Simulation summary

With r2SCAN meta-GGA, we obtain for W₈V (space group I4/mmm) a unit cell volume (Z = 2) of 282.1 Å³.

With PBE+U, we obtain for VNaCs₂O₄ (space group P2₁/m) a conventional cell volume (16 atoms) of 327.8 Å³ and a volume per atom of 20.49 Å³.

With HSE06 hybrid DFT, we obtain for Cu₂HgSiS₂Se₂ (space group Fmm2) a unit cell volume (Z = 4) of 676.2 Å³.

With r2SCAN meta-GGA, we obtain for Zr₃N₄ (space group R3̄m) a unit cell volume (hexagonal axes, 21 atoms) of 258.9 Å³.

With DFT (PBEsol), we obtain for PbCO₃ (space group Pmmn) a volume of the unit cell (Z = 2) of 121.9 Å³.

Calculations on MgCd4Se4S (space group P1) with vdW-DF3-opt2 yield a unit-cell volume (10 atoms) of 276.8 Å³.

With PBE+D3(BJ)-ATM, we obtain for NbNaO₃ (space group Pm3̄m) a unit cell volume (5 atoms) of 62.04 Å³.

Calculations on Mn₆SSe₂Te₃ (space group Pm) with r²SCAN+rVV10 (remark: not the ground state) yield a cell volume (Z = 1) of 334.6 Å³.

Calculations on TiScO₃ (space group R3c) with r2SCAN meta-GGA yield a unit cell volume (hexagonal axes) of 330.9 Å³ and a number of formula units Z of 6.

With HSEsol, we obtain for AlNi₂Ti (space group P4/mmm) a unit cell volume (Z = 1) of 49.75 Å³.

Calculations on WFeCoCs₃N₄ (space group P1) with r2SCAN meta-GGA yield a unit cell volume (Z = 2) of 464.2 Å³ and a volume per atom of 23.21 Å³.

Calculations on BeSe (space group Fm-3m) with MACE-MPA-0 (machine-learned potential) yield a volume of the unit cell of 114.8 Å³, a number of formula units Z of 4 and a volume per atom of 14.35 Å³.

With PET-OMat-S (machine-learned potential), we obtain for Pb3C2Sn (space group C2221) a cell volume V (24 atoms) of 606.7 Å³.

Calculations on HgZn3STe3 (space group P3m1) with MS-B86bl yield a volume of the conventional unit cell of 225.9 Å³ and a number of formula units Z of 1.

Calculations on Be₂MgP₂ (space group P3̄m1) with PET-OMat-S (machine-learned potential) yield a cell volume V of 71.72 Å³, a number of formula units Z of 1 and a volume per atom of 14.34 Å³.

Calculations on ZrSi₇C₈ (space group P3m1) with DFT (PBEsol) yield a volume of the unit cell (16 atoms) of 176.0 Å³.

With DFT (PBEsol), we obtain for BiSb (space group R3m) a unit cell volume (hexagonal axes) of 194.2 Å³ and a number of formula units Z of 3.

Calculations on ZnMg₄O₅ (space group I4/m) with r2SCAN meta-GGA yield a volume of the conventional unit cell (20 atoms) of 187.6 Å³ and a volume per atom of 9.380 Å³.

With MACE-MPA-0 (machine-learned potential), we obtain for Ni₈RhTa₂ (space group P1̄) a cell volume (Z = 1) of 136.0 Å³.

Calculations on Si₈CGe₇ (space group Amm2) with GFN1-xTB (tight binding) yield a unit cell volume of 678.1 Å³ and a number of atoms in the cell of 32.

With vdW-DF, we obtain for RuLi (space group P6̄m2) a conventional cell volume (2 atoms) of 28.16 Å³.

With r2SCAN meta-GGA, we obtain for NbZrP (space group Pnma) a unit cell volume of 205.2 Å³ and a number of atoms in the cell of 12.

Calculations on Au₂AsPSe₈ (space group P1) with DFT-LDA yield a unit cell volume (Z = 1) of 317.4 Å³.

Calculations on Ag2GaSn (space group P21/m) with r2SCAN meta-GGA yield a conventional cell volume of 162.2 Å³ and a number of formula units Z of 2.